{"formula": "Al₂Au₂U", "sg": "Cmme", "case": "Au_U⁰, 30-atom cell, chemical potentials of the pure elements", "xc": "PBEsol+D4", "remark": "not the ground state; doubtful: it includes the strain energy of another functional's geometry", "E_f [eV]": 1.03}
{"formula": "Ge₃O₈Zn₂", "sg": "C2/m", "case": "Va_Ge⁰, 2a position, fractional coordinates 0, 0, 0, germanium-rich environment", "xc": "r2SCAN", "E_f [eV]": 9.86}
{"formula": "Al₂CuNi₂Ti", "sg": "Amm2", "case": "Va_Al⁰ (next to 4 Al, 2 Cu, 6 Ni and 2 Ti), 24-atom cell, chemical potentials of the pure elements", "xc": "r2SCAN+rVV10", "E_f [eV]": 2.21}
{"formula": "Sc₃Si₅", "sg": "P31m", "case": "Va_Si⁰ (3-fold site), Sc-rich environment, 24 atoms per supercell", "xc": "PBEsol", "E_f [eV]": 0.08}
{"formula": "Co₅Ir₃", "sg": "C2/c", "case": "Va_Ir⁰, 4e site (0, 0.54, 0.25), under Ir-rich conditions", "xc": "r2SCAN", "E_f [eV]": 1.77}
{"formula": "SrSbAsO6", "sg": "P312", "case": "neutral H interstitial, 27-atom cell, from the pure elements", "xc": "AM05", "remark": "doubtful: it includes the strain energy of another functional's geometry", "E_f [eV]": 1.13}
{"formula": "cubic perovskite AlLaO₃", "case": "Va_Al⁰, aluminum-rich environment", "xc": "r2SCAN", "E_f [eV]": 13.00}
{"formula": "AsGa₇P₃Sb₃", "sg": "P1", "case": "Va_Ga⁰ (site 2 of 7), 42-atom cell, chemical potentials of the pure elements", "xc": "PBEsol", "remark": "doubtful: it relaxed to a cell whose proportions differ from the given one's by over 8%", "E_f [eV]": 2.31}
{"formula": "InGaAl2Sb4", "sg": "Amm2", "case": "neutral Cu interstitial, 32-atom cell, from the pure elements", "xc": "r2SCAN+D4", "E_f [eV]": 1.77}
{"formula": "Cl₆IrLiNa₂", "sg": "R3", "case": "Hᵢ⁰, 40-atom cell, chemical potentials of the pure elements", "xc": "LDA", "remark": "doubtful: it includes the strain energy of another functional's geometry", "E_f [eV]": 0.73}
{"formula": "In₃Sn₃Y₁₀", "sg": "P6̄2m", "case": "Va_In⁰, 32-atom cell, chemical potentials of the pure elements", "xc": "r2SCAN+rVV10", "E_f [eV]": 2.72}
{"formula": "N₃Sc₂Zr", "sg": "P3̄m1", "case": "Va_Sc⁰, scandium-rich environment", "xc": "r2SCAN", "E_f [eV]": 4.97}
{"formula": "AcCsTe₂", "sg": "P6₃/mmc", "case": "Va_Te⁰, tellurium-rich environment", "xc": "r2SCAN+rVV10", "E_f [eV]": 4.61}
{"formula": "NiO₃Y", "sg": "Pnma", "case": "Va_O⁰, lattice site 8d, (x, y, z) = (0.2, 0.55, 0.7), μ_O at the O-rich limit", "xc": "r2SCAN+U", "E_f [eV]": 2.21}
{"formula": "La12Y3Sc", "sg": "P4/mmm", "case": "neutral Sc-on-Y antisite (site 1 of 2), 32-atom cell, from the pure elements", "xc": "PET-MAD-S 1.6 (machine-learned potential)", "remark": "doubtful: it relaxed to a cell whose proportions differ from the given one's by over 8%", "E_f [eV]": 0.00}
{"formula": "Co₈O₂₃Sr₈", "sg": "I4mm", "case": "Va_O⁰, Wyckoff 8c, x = 0.12, y = 0.12, z = 0.71, oxygen-rich", "xc": "r2SCAN+U", "E_f [eV]": -0.06}
{"formula": "As₄BeGe₂Zn", "sg": "I4̄", "case": "Va_Be⁰, beryllium-rich environment", "xc": "r2SCAN", "E_f [eV]": 2.18}
{"formula": "BeP₂", "sg": "P2₁/c", "case": "Cuᵢ⁰, Be-rich environment, 24 atoms per supercell", "xc": "r2SCAN+D3(BJ)-ATM", "E_f [eV]": 1.76}
{"formula": "Al₅As₃InSb₃", "sg": "P3m1", "case": "Al_Sb⁰ (site 3 of 3), 36-atom cell, chemical potentials of the pure elements", "xc": "GAM", "E_f [eV]": 3.11}
{"formula": "AlNOZn", "sg": "Pmc2₁", "case": "Va_Al⁰, aluminum-rich environment", "xc": "r2SCAN", "E_f [eV]": 9.63}
{"formula": "Ti3Cu", "sg": "P4/mmm", "case": "neutral Cu-on-Ti antisite (next to 4 Cu and 8 Ti), 32-atom cell, Cu-rich", "xc": "BEEF-vdW", "remark": "doubtful: it includes the strain energy of another functional's geometry", "E_f [eV]": 0.34}
{"formula": "Ga₂LaY", "sg": "P4/mmm", "case": "Va_La⁰, 32-atom cell, chemical potentials of the pure elements", "xc": "SOGGA11", "remark": "doubtful: it includes the strain energy of another functional's geometry", "E_f [eV]": 1.46}
{"formula": "ScZr5N4", "sg": "C2/m", "case": "neutral N vacancy, N-rich", "xc": "r2SCAN", "E_f [eV]": 4.16}
{"formula": "Ca₂GeP₂", "sg": "Cmc2₁", "case": "P_Ge⁰, 30-atom cell, chemical potentials of the pure elements", "xc": "PBEsol", "E_f [eV]": 0.45}
{"formula": "L12 AlNi₃", "case": "Va_Al⁰, Ni-rich environment, 32 atoms per supercell", "xc": "PET-OMat-S (machine-learned potential)", "E_f [eV]": 2.01}
{"formula": "Ta2Pt9Ni", "sg": "P4/mmm", "case": "neutral Pt vacancy (site 4 of 4), 24-atom cell, from the pure elements", "xc": "PET-OMat-S (machine-learned potential)", "E_f [eV]": 1.81}
{"formula": "Ca₃In₈Mg₃", "sg": "C2/m", "case": "Oᵢ⁰, 28-atom cell, chemical potentials of the pure elements", "xc": "r2SCAN", "E_f [eV]": -4.86}
{"formula": "Cd₃S₂Te₆Zn₅", "sg": "Cm", "case": "Va_Cd⁰ (next to 4 Te), 32-atom cell, chemical potentials of the pure elements", "xc": "PBEsol", "remark": "doubtful", "E_f [eV]": 1.74}
{"formula": "CCsO₃", "sg": "R3̄c", "case": "Va_O⁰, 40-atom cell, chemical potentials of the pure elements", "xc": "PBEsol", "remark": "doubtful: the cells may be in different spin or electronic states, so their differences needn't come from the stated change", "E_f [eV]": -2.10}
{"formula": "Ba₂PdPt₃Zn₄", "sg": "P4̄m2", "case": "Va_Zn⁰ (site 3 of 3), 30-atom cell, chemical potentials of the pure elements", "xc": "r2SCAN", "E_f [eV]": 1.21}
{"formula": "Ag3In2(PO4)3", "sg": "C2/c", "case": "neutral O vacancy, site 8f at 0.14 0.07 0.33, O-rich", "xc": "r2SCAN", "E_f [eV]": 3.60}
{"formula": "P₁₂Ru₁₉Tb₅", "sg": "P6̄2m", "case": "Va_Ru⁰, 1a position, fractional coordinates 0, 0, 0, ruthenium-rich environment", "xc": "r2SCAN", "E_f [eV]": 0.28}